DFT results

Calculations on the Pt3Sn (111)/boron nitride (0001) (layered boron nitride type) interface with r²SCAN+rVV10 (remark: this method failed its lab check) yield a work of separation of 0.47 J/m², a work of adhesion (at most twice the metal's surface energy) of 0.47 J/m² and a contact angle of 137 degrees.
With r²SCAN+rVV10, we obtain for strontium fluoride (111) on top of strontium dialuminate (100) a work of separation of 0.795 J/m², a shortest distance across of 1.80 Å and an interface dipole of -0.140 eV.
With r²SCAN+rVV10, we obtain for t-ZrO2 (100) on top of hexagonal gallium nitride (11-20) a work of separation of 1.46 J/m², a shortest distance across of 1.90 Å and an interface dipole of -1.67 eV.
With r²SCAN+rVV10, we obtain for Ta2Ni (110) on top of Sb2Te (0001) a work of separation of 3.03 J/m², a shortest distance across of 2.71 Å and a contact potential of -0.37 eV.
With r²SCAN+rVV10, we obtain for LiTl (110) on top of Ba2ZnBi2 (010) (remark: this method failed a lab check: work of separation) a work of separation of 0.71 J/m².
With r²SCAN+rVV10, we obtain for indium phosphide (100) on top of magnesium oxide (100) a work of separation of 0.70 J/m², a shortest distance across of 2.27 Å and an interface dipole of 1.22 eV.
Calculations on the titanium (0001)/Hf-ended orthorhombic perovskite-type strontium hafnate (010) interface with r²SCAN+rVV10 (remark: this method failed a lab check: a work of adhesion's change between two substrates) yield a work of separation of 2.30 J/m², a work of adhesion (at most twice the metal's surface energy) of 2.30 J/m² and a contact angle of 92 degrees.
With r²SCAN+rVV10, we obtain for BaNbO3 (111) on top of CaSnF6 (01-12) (remark: this method failed a lab check: work of separation) a work of separation of 3.53 J/m².
With r²SCAN+rVV10, we obtain for vanadium (100) on top of Cu2ZnSiTe4 (001) (remark: this method failed a lab check: work of separation) a work of separation of 2.34 J/m².
Calculations on calcium chromate (100) on top of Te3SeO8 (001) with r²SCAN+rVV10 yield a work of separation of 0.380 J/m², a shortest distance across of 2.45 Å and an interface dipole of 0.944 eV.
With r²SCAN+rVV10, we obtain for Hf3Al3C5 (0001) on top of body-centered cubic tungsten (110), lattice match 2 a work of separation of 3.49 J/m², a shortest distance across of 2.59 Å and a contact potential of -2.11 eV.
Calculations on RbSmS2 (0001) on top of strontium cyanamide (01-12) with r²SCAN+rVV10 yield a work of separation of 0.179 J/m², a shortest distance across of 3.03 Å and an interface dipole of -0.309 eV.
Calculations on the platinum (001)/spinel-type magnesium gallate (001) interface with r²SCAN+rVV10 (remark: this method failed a lab check: a work of adhesion's change between two substrates) yield a work of separation of 1.13 J/m², a work of adhesion (at most twice the metal's surface energy) of 1.13 J/m² and a contact angle of 123 degrees.
Calculations on tetragonal yttrium disilicide (001) on top of sodium (100) with r²SCAN+rVV10 yield a work of separation of 0.97 J/m², a shortest distance across of 2.79 Å and a contact potential of 1.84 eV.
With r²SCAN+rVV10, we obtain for cubic cadmium selenide (110) on top of InGaSb2 (100) [zincblende (110)] a work of separation of 1.03 J/m², a shortest distance across of 2.67 Å and an interface dipole of 0.34 eV.
With r²SCAN+rVV10, we obtain for P63/mmc Ru(0001) on P-62m Pd2Ge(10-10) a work of separation of 3.53 J/m², a shortest distance across of 2.46 Å and a contact potential of 0.441 eV.